Computed values

Within vdW-DF-cx, Hg2Mg in R3m is found to have an E_f of -0.14 eV atom⁻¹. Experiment gives Hg2Mg (I4/mmm) a formation enthalpy of -60.5 kJ/mol, or -0.209 eV/atom (298 K, Knudsen effusion mass spectrometry).

Within r2SCAN, AlFe3Ti2 in P6_3/mmc is found to have a reflectance (λ = 450 nm) of 54 %, a reflectance (λ = 550 nm) of 56 %, a reflectance (λ = 633 nm) of 58 % and a reflectance (λ = 650 nm) of 59 %.

Within PBEsol, Ag4Li in Immm is found to have a volume of 16.2 Å³ per atom.

Within r²SCAN+rVV10 and PBEsol, GdKTe4 in P4/nbm is found to have a highest infrared-active longitudinal optical mode frequency of 170 cm^-1.